Simulation summary

BaFe(AsO₄)₂ [C2, #5]; r2SCAN+U; magnetisation: 0.41 T
Li₂CuCdCl₆ [C2/c, #15]; r2SCAN+U; magnetisation: 0.053 T
Na₃Sr₂PdO₆ [C2/m, #12]; r2SCAN; magnetisation: 0.069 T; spin polarisation at Fermi level: -100 %
Ni₂₁Pt₂B₆ [Fm3̄m, #225]; r2SCAN; magnetisation: 0.13 T; spin polarisation at Fermi level: -38 %
Na3ScPu2Se6 [C2/m]; r2SCAN+rVV10; magnetisation: 0.39 T
Ag₂MnTeO₆ [R3, #146]; r2SCAN+U; magnetisation: 0.27 T
Sc₂Co₃Ir [R3̄m, #166]; r2SCAN; magnetisation: 0.54 T; spin polarisation at Fermi level: -61 %
C₁₆H₂₀CoN₁₄ [P1̄, #2]; r2SCAN+rVV10; magnetisation: 0.078 T